* antifluorite Li2S: DFT-r2SCAN unit cell volume (Z = 4) 183.5 Å³
* SrAu2Sb2 (space group P21/m): r²SCAN+rVV10 conventional cell volume (Z = 2) 253.6 Å³
* Ti3Mo3Ge2Si (space group P-62m): DFT (LDA) unit cell volume 133.4 Å³, number of formula units Z 1
* AuCd2AlSe4 (space group I-42m): r²SCAN+D3(BJ) conventional cell volume (16 atoms) 417.5 Å³
* La2CuIrAs2O2 (space group P-4m2): DFT-PBEsol unit cell volume (Z = 1) 141.3 Å³
* BaSrPb (space group P21/m): r²SCAN+rVV10 cell volume 494.8 Å³, number of formula units Z 4, volume per atom 41.23 Å³
* CaAu9Bi2 (space group R-3m): DFT-r2SCAN cell volume V (hexagonal axes, Z = 3) 761.4 Å³
* Nb3VO8 (space group Cmmm): r²SCAN+U volume of the conventional unit cell 277.0 Å³, number of atoms in the cell 24, volume per atom 11.54 Å³
* ZrZn5 (space group P2/m): DFT-PBEsol cell volume V 91.98 Å³, number of formula units Z 1
* MgBi (space group P-6m2): DFT-PBEsol unit cell volume (2 atoms) 53.38 Å³
* sulvanite Cu3NbSe4: DFT-PBE unit cell volume 187.4 Å³, number of atoms in the cell 8
* Pt7Ge3Si (space group P-6m2): SevenNet-l3i5 (machine-learned potential) unit cell volume (Z = 1) 178.5 Å³, volume per atom 16.23 Å³
* MnCoNi6 (space group P4/mmm): DFT (LDA) unit cell volume (Z = 1) 82.06 Å³, volume per atom 10.26 Å³
* CrFeAs (space group P-62m): DFT-r2SCAN unit-cell volume (9 atoms) 130.7 Å³, volume per atom 14.52 Å³
* PtNiCu2 (space group P4/mmm): DFT (LDA) volume of the unit cell 47.17 Å³, number of atoms in the cell 4, volume per atom 11.79 Å³
* HfTa2 (space group C2/m): DFT-r2SCAN conventional cell volume (12 atoms) 232.1 Å³